Computed values

| Formula | Symmetry | Theory | Total magnetic moment [μB per formula unit] |
|---|---|---|---|
| Nb6Mo5Os | Immm | r2SCAN meta-GGA | 0.00 |
| monoclinic Co₃Se₄ (tricobalt tetraselenide) | C2/m, monoclinic | DFT (PBE) | 0.23 |
| orthorhombic Zr₈CrFe₂Pt | C222, orthorhombic | DFT (PBEsol) | 0.43 |
| Mg4(CN2)N2 | R-3m | r2SCAN meta-GGA | 0.00 |
| Ba3Y2WO9 | P-3m1 | r2SCAN meta-GGA | 0.00 |
| MgZnSiO4 | Pnma | HSE06 hybrid DFT | 0.00 |
| tetragonal Ca₂BC₂ | I4/mmm, tetragonal | DFT (PBE) | 0.00 |
| cubic Os₃Ge₇ | Im-3m, cubic | r2SCAN meta-GGA | 0.00 |